Q: What does r2SCAN with HSE06 band edges give for the P_S defect in B1 MgS?
A: The spectral width of the emission at T = 300 K (e⁻ capture, initial q = 0) is 0.47 eV.

Task: estimate the r2SCAN with HSE06 band edges result for the Si_N defect in Th3P4-type Hf3N4.
Answer: full width at half maximum of the emission band at 300 K for hole capture at charge -1 0.37 eV